Calculated properties

r2SCAN run on rutile titania finished: cell volume V = 62.70 Å³, number of atoms in the cell = 6
r2SCAN run on Ga2S2Se2Zn (space group #113) finished: volume of the conventional unit cell (14 atoms) = 313.6 Å³
r2SCAN run on Pd5Sn (space group #65) finished: unit-cell volume (Z = 2) = 187.5 Å³, volume per atom = 15.62 Å³
SevenNet-0 (machine-learned potential) run on Cs2PbF6 (space group P-3m1) finished: cell volume V = 194.5 Å³, number of atoms in the cell = 9, volume per atom = 21.61 Å³
GFN1-xTB (tight binding) run on CGeSi2 (space group #31) finished: cell volume V (8 atoms) = 130.2 Å³
r2SCAN run on Al5CuRuW (space group #123) finished: unit cell volume (8 atoms) = 112.5 Å³, volume per atom = 14.07 Å³
PBE run on B2 CaCd finished: volume of the unit cell (2 atoms) = 56.98 Å³
r2SCAN run on Rh2SiZr (space group #63) finished: unit cell volume (Z = 4) = 245.6 Å³